Simulation summary

RuTi₃O₈ [Pmmm]
functional: r²SCAN
unit-cell volume: 125.8 Å³
number of atoms in the cell: 12